Compound  Space group  Theory  Remark  Result
K₄LaPu₃O₁₂  C2/m, No. 12  r2SCAN+U  -  cell volume V 643.2 Å³; number of atoms in the cell 40
Sb₆O₁₃  Cm, No. 8  r2SCAN+rVV10  -  unit cell volume 554.8 Å³; number of formula units Z 2; volume per atom 14.60 Å³
MgCdTe₂  P4̄m2, No. 115  MS0  -  cell volume (8 atoms) 275.1 Å³
In2Ga6As2Bi5Sb  Fmm2  PET-OMAD-S (machine-learned potential)  -  unit cell volume 1938 Å³; number of atoms in the cell 64
tantalum monosulfide (TaS)  Cm, No. 8  r2SCAN  -  unit cell volume 131.1 Å³; number of formula units Z 4; volume per atom 16.39 Å³
Au₆InSn  P6̄m2, No. 187  r2SCAN  -  volume of the conventional unit cell 151.4 Å³; number of atoms in the cell 8
LiCuAl2S4  Pc  r2SCAN  -  unit cell volume 304.8 Å³; number of atoms in the cell 16
CaLaIr  Pnma  r2SCAN  -  unit-cell volume (12 atoms) 321.4 Å³
K₂HP₃O₉  P1, No. 1  r2SCAN  -  volume of the unit cell (15 atoms) 248.8 Å³
TiMoSe₂Te₂  P3m1, No. 156  rev-vdW-DF2  -  conventional cell volume (Z = 2) 283.0 Å³
YNi₂Si₂  I4/mmm, No. 139  PW91  -  volume of the conventional unit cell 151.3 Å³; number of atoms in the cell 10; volume per atom 15.13 Å³
InGaS2  R3m  PBEsol+D3  -  unit cell volume (hexagonal axes, 12 atoms) 272.8 Å³
CdZn3Sn2O8  R-3m  r2SCAN  -  cell volume (hexagonal axes) 508.5 Å³; number of formula units Z 3
HfZr₄N₅  I4/m, No. 87  PET-OMat-S (machine-learned potential)  -  volume of the unit cell 240.8 Å³; number of formula units Z 2
hafnium germanate (HfGeO₄)  I4̄m2, No. 119  PBE  -  unit cell volume (12 atoms) 152.9 Å³; volume per atom 12.74 Å³
Sn₂Si₃C₄Ge  I4̄m2, No. 119  HSE06  -  unit cell volume (20 atoms) 285.3 Å³
Sc₆Mn₃Al₂GaC₃  C2/m, No. 12  r2SCAN  -  cell volume (30 atoms) 456.7 Å³; volume per atom 15.22 Å³
Fe₅Co₄Pd  P4/m, No. 83  MACE-MPA-0 (machine-learned potential)  -  volume of the unit cell (Z = 1) 121.4 Å³
matlockite-type PbFBr  -  PBEsol  -  volume of the unit cell 129.5 Å³; number of atoms in the cell 6; volume per atom 21.58 Å³
Sr8V3Rh2  P-4m2  PBE  -  cell volume V 454.2 Å³; number of atoms in the cell 13
HfV₃Ru₄  P4/mmm, No. 123  r2SCAN  doubtful  conventional cell volume (8 atoms) 115.3 Å³; volume per atom 14.41 Å³
VFe₇RuPd  P4mm, No. 99  r2SCAN  -  cell volume V (10 atoms) 124.7 Å³
aluminum titanate (Al₂TiO₅)  C2/m, No. 12  r2SCAN  -  conventional cell volume (Z = 4) 355.5 Å³; volume per atom 11.11 Å³
beryllium diphosphide (BeP₂)  I4₁/amd, No. 141  r2SCAN+rVV10  -  unit cell volume 186.8 Å³; number of atoms in the cell 12; volume per atom 15.57 Å³
β-gallium oxide  C2/m, No. 12  PBE  -  cell volume V (20 atoms) 219.3 Å³; volume per atom 10.97 Å³
Lu4Co7Ni3Ga4  R-3m  PBE  -  cell volume V (hexagonal axes, 54 atoms) 786.2 Å³
LiYVWO₆  R3, No. 146  r2SCAN+U  -  cell volume (hexagonal axes, 30 atoms) 341.7 Å³; volume per atom 11.39 Å³
alpha′-gallium(III) sulfide  Cc, No. 9  PET-OMAD-S (machine-learned potential)  -  conventional cell volume 426.6 Å³; number of formula units Z 4
BaLa₂Au₃Si₃  P6̄m2, No. 187  PBE  -  unit-cell volume 223.5 Å³; number of atoms in the cell 9
RbNa2Np2O7  I4/mmm  r2SCAN  -  cell volume (24 atoms) 361.4 Å³; volume per atom 15.06 Å³
CsRbCa₂Bi₂  P4mm, No. 99  PET-OMat-S (machine-learned potential)  -  volume of the unit cell 271.9 Å³; number of formula units Z 1
Hf₂InN  P6₃/mmc, No. 194  r2SCAN+rVV10  -  volume of the unit cell (Z = 2) 132.5 Å³; volume per atom 16.56 Å³